First-principles data

compound	space group	case	method	remark	result
1T-SnSe2	P-3m1	+1.5% shear strain between [11-20] and [1-100]	optB88-vdW	-	lowest optical-branch frequency at the BZ center (negative for an imaginary mode) 116.7 cm-1
Sn4MgTe5	R-3m, rhombohedral	-	r2SCAN+rVV10	-	average QTAIM charge of Mg 1.61 e; average QTAIM charge of Sn 0.71 e; average QTAIM charge of Te -0.89 e
MgV2O10P2	C2/m, monoclinic	-	r2SCAN+U	-	atomic volume 11.7 Å^3/atom
Sn2AgSb2	C2/m, monoclinic	-	r2SCAN+rVV10	-	shortest Sn–Sb bond length 2.94 Å; shortest Ag–Sb bond length 2.97 Å
ZnBa2Si3	Fmmm, orthorhombic	-	r2SCAN	-	real part of the dielectric constant at a wavelength of 633 nm 10; optical dielectric constant (imaginary part, 633 nm) 7.2
Cmcm TiSi2(010) on I4/mmm Sr4As2O(001)	-	-	r2SCAN+rVV10 with HSE06 band edges	this method failed a lab check: a barrier's change between two metals on one substrate	n-type barrier height 0.20 eV; p-type barrier height 1.55 eV
K3Bi2ScSe6	C2/m	-	r2SCAN+rVV10	-	electron density-of-states effective mass 1.0 m_e; effective conduction band density of states (300 K) 2.5e+19 cm⁻³; energy separation between the two lowest conduction bands 0.60 eV; m_h 0.71 m_e; DOS effective mass m*_DOS (holes) 4.8 m_e; valence band effective density of states N_v at 300 K 2.6e+20 cm⁻³
Cu2B2SSe3	C2	C2 order with 42% unlike pairs	HSE06	-	atomic volume 16.2 Å^3/atom